At the r2SCAN level, the (103) surface of HfNi₂Si₂ in I4/mmm (remark: on (103), with the saddle 0.03 eV below the gas) shows a barrier to splitting gaseous H2 in r2SCAN of 0.00 eV.